Calculated properties

crystal & space group & theory & calculated band gap in one spin channel [eV] \\
\hline
MnSiTe$_{3}$ & R$\bar{3}$ & HSE06 hybrid DFT & 1.70 \\